Q: What does r2SCAN+U give for In3PuCl6 [P21/c]?
A: The fully spin-polarised energy range at the top of the valence band is 0.37 eV and the onset of opposite-spin states above the bottom of the conduction band is 1.05 eV.

Q: What does r2SCAN+U give for V5Ca3O12 [C2/c, No. 15]?
A: The fully spin-polarised energy range at the top of the valence band is 2.92 eV and the onset of opposite-spin states above the bottom of the conduction band is 0.99 eV.

Q: What does r2SCAN+U give for CoK2Si4O10 [P-1, No. 2]?
A: The fully spin-polarised energy range at the top of the valence band is 0.65 eV and the onset of opposite-spin states above the bottom of the conduction band is 0.05 eV.

Task: estimate the r2SCAN+rVV10 result for Fe(BC4N4)2·2H2O [I-42d, No. 122].
Answer: fully spin-polarised energy range at the top of the valence band 1.57 eV and onset of opposite-spin states above the bottom of the conduction band 1.15 eV

Q: What does r2SCAN+U give for Mn3FeSn2P6O24 [P1, No. 1]?
A: The fully spin-polarised energy range at the top of the valence band is 1.56 eV and the onset of opposite-spin states above the bottom of the conduction band is 1.35 eV.

Task: estimate the r2SCAN+U result for TiTl3F6 [Immm, No. 71].
Answer: fully spin-polarised energy range at the top of the valence band 2.88 eV and onset of opposite-spin states above the bottom of the conduction band 0.02 eV

Task: estimate the r2SCAN+U result for TiBaLiF6 [C2/c, No. 15].
Answer: fully spin-polarised energy range at the top of the valence band 4.65 eV and onset of opposite-spin states above the bottom of the conduction band 0.64 eV

Q: What does r2SCAN+U give for NpTlKCl6 [P-31c, No. 163]?
A: The fully spin-polarised energy range at the top of the valence band is 0.07 eV and the onset of opposite-spin states above the bottom of the conduction band is 0.69 eV.

Task: estimate the r2SCAN+U result for MoGaMnO6 [P42nm, No. 102].
Answer: fully spin-polarised energy range at the top of the valence band 0.73 eV and onset of opposite-spin states above the bottom of the conduction band 0.72 eV

Task: estimate the r2SCAN+U result for NpLiClF4 [C2/m, No. 12].
Answer: fully spin-polarised energy range at the top of the valence band 0.47 eV and onset of opposite-spin states above the bottom of the conduction band 0.83 eV

Q: What does r2SCAN+rVV10 give for C15H14Cl2CuN6O2 [P-1, No. 2]?
A: The fully spin-polarised energy range at the top of the valence band is 0.01 eV and the onset of opposite-spin states above the bottom of the conduction band is 1.53 eV.

Task: estimate the r2SCAN+U+rVV10 result for Ge3VCl9 [Cc, No. 9].
Answer: fully spin-polarised energy range at the top of the valence band 0.36 eV and onset of opposite-spin states above the bottom of the conduction band 1.23 eV

Task: estimate the r2SCAN+U result for Ba3Ce2(CO3)5F2 [C2/m].
Answer: fully spin-polarised energy range at the top of the valence band 1.75 eV and onset of opposite-spin states above the bottom of the conduction band 0.87 eV

Task: estimate the r2SCAN+rVV10 result for Eu2RbCsSb2 [P4mm, No. 99].
Answer: fully spin-polarised energy range at the top of the valence band 1.09 eV and onset of opposite-spin states above the bottom of the conduction band 0.46 eV

Q: What does r2SCAN+U give for Mn2Ti3WP6O24 [R3, No. 146]?
A: The fully spin-polarised energy range at the top of the valence band is 1.99 eV and the onset of opposite-spin states above the bottom of the conduction band is 0.07 eV.

Q: What does r2SCAN+U+rVV10 give for WAg3Cl8 [C222, No. 21]?
A: The fully spin-polarised energy range at the top of the valence band is 0.12 eV and the onset of opposite-spin states above the bottom of the conduction band is 0.66 eV.

Task: estimate the r2SCAN+U result for MnF3 [P4/m, No. 83].
Answer: fully spin-polarised energy range at the top of the valence band 2.38 eV and onset of opposite-spin states above the bottom of the conduction band 3.06 eV

Task: estimate the r2SCAN+rVV10 result for TiSc2Rb3Se6 [C2/m, No. 12].
Answer: fully spin-polarised energy range at the top of the valence band 0.93 eV and onset of opposite-spin states above the bottom of the conduction band 0.22 eV

Q: What does r2SCAN+U give for V3TiO8 [Cc, No. 9]?
A: The fully spin-polarised energy range at the top of the valence band is 2.19 eV and the onset of opposite-spin states above the bottom of the conduction band is 0.86 eV.

Task: estimate the r2SCAN result for La7VO7Se5 [Cmcm].
Answer: fully spin-polarised energy range at the top of the valence band 0.41 eV and onset of opposite-spin states above the bottom of the conduction band 0.81 eV

Task: estimate the r2SCAN+rVV10 result for C4H4N2NiO10V4 [Cmcm, No. 63].
Answer: fully spin-polarised energy range at the top of the valence band 1.76 eV and onset of opposite-spin states above the bottom of the conduction band 0.18 eV

Q: What does r2SCAN+U give for PuTiF7 [P21]?
A: The fully spin-polarised energy range at the top of the valence band is 4.07 eV and the onset of opposite-spin states above the bottom of the conduction band is 0.12 eV.

Q: What does r2SCAN+rVV10 give for Pu2AgK3S6 [C2/m, No. 12]?
A: The fully spin-polarised energy range at the top of the valence band is 0.33 eV and the onset of opposite-spin states above the bottom of the conduction band is 1.31 eV.

Task: estimate the r2SCAN+U result for VTiCaO5 [C2/c, No. 15].
Answer: fully spin-polarised energy range at the top of the valence band 2.55 eV and onset of opposite-spin states above the bottom of the conduction band 0.47 eV

Task: estimate the r2SCAN+U result for pyrochlore V2Er2O7.
Answer: fully spin-polarised energy range at the top of the valence band 1.25 eV and onset of opposite-spin states above the bottom of the conduction band 1.00 eV

Q: What does r2SCAN+rVV10 give for C26H28CoF2N4O10 [P-1, No. 2]?
A: The fully spin-polarised energy range at the top of the valence band is 0.31 eV and the onset of opposite-spin states above the bottom of the conduction band is 0.49 eV.

Q: What does r2SCAN give for SrIrF6·2H2O [P21/c]?
A: The fully spin-polarised energy range at the top of the valence band is 0.26 eV and the onset of opposite-spin states above the bottom of the conduction band is 2.54 eV.

Q: What does r2SCAN+U give for FeCuF6 [Fm-3m, No. 225]?
A: The fully spin-polarised energy range at the top of the valence band is 0.36 eV and the onset of opposite-spin states above the bottom of the conduction band is 2.39 eV.

Task: estimate the r2SCAN result for K-type Eu2Si2O7.
Answer: fully spin-polarised energy range at the top of the valence band 0.24 eV and onset of opposite-spin states above the bottom of the conduction band 3.93 eV

Task: estimate the r2SCAN+U result for Mn2CrTi3(PO4)6 [R3].
Answer: fully spin-polarised energy range at the top of the valence band 2.00 eV and onset of opposite-spin states above the bottom of the conduction band 0.18 eV

Q: What does r2SCAN give for EuNaP3O9 [P-1, No. 2]?
A: The fully spin-polarised energy range at the top of the valence band is 5.50 eV and the onset of opposite-spin states above the bottom of the conduction band is 0.12 eV.

Task: estimate the r2SCAN+rVV10 result for Tl2HgPaI6 [R3].
Answer: fully spin-polarised energy range at the top of the valence band 1.04 eV and onset of opposite-spin states above the bottom of the conduction band 0.51 eV